Computed values

[DFT (r2SCAN)] Ag₇Rh (space group Fm3̄m): imaginary part of the interband dielectric function at 3 eV = 4.8, imaginary part of the interband dielectric function at 5 eV = 3.8